Computed values

Calculations on Sc3AlN4 (Cmmm) with PBE yield a volume of the conventional unit cell of 173.5 Å³ and a number of formula units Z of 2. With PBEsol, we obtain for IrNiCuAl (Pmmm) a unit cell volume (4 atoms) of 49.09 Å³. Calculations on BaCaSn2O6 (Amm2) with revPBE yield a unit cell volume of 293.2 Å³, a number of atoms in the cell of 20 and a volume per atom of 14.66 Å³. With HSE06, we obtain for Ga2ZrSe2S2 (P3m1) a cell volume V of 189.2 Å³, a number of formula units Z of 1 and a volume per atom of 27.03 Å³. With SevenNet-l3i5 (machine-learned potential), we obtain for Lu3NbO7 (Cmcm) a unit-cell volume (Z = 4) of 558.3 Å³ and a volume per atom of 12.69 Å³. With r2SCAN, we obtain for W3O5 (P21) a volume of the conventional unit cell (64 atoms) of 721.9 Å³. Calculations on Sc2Al (P63/mmc) with RPBE yield a unit cell volume (6 atoms) of 131.9 Å³ and a volume per atom of 21.98 Å³. Calculations on full-Heusler TaFe2Al (Fm-3m) with PET-OMat-S (machine-learned potential) yield a unit cell volume (Z = 4) of 205.6 Å³. Calculations on InBNAs (P3m1) with LDA yield a unit-cell volume (Z = 2) of 111.5 Å³. Calculations on Hg5Se2Te3 (Cm) with PBEsol yield a cell volume V of 645.3 Å³, a number of formula units Z of 2 and a volume per atom of 32.26 Å³. With r2SCAN, we obtain for SrHgSiTe4 (I222) a unit cell volume (Z = 2) of 481.2 Å³ and a volume per atom of 34.37 Å³. Calculations on NiGe (P63/mmc) with PBEsol yield a volume of the unit cell of 54.46 Å³ and a number of atoms in the cell of 4.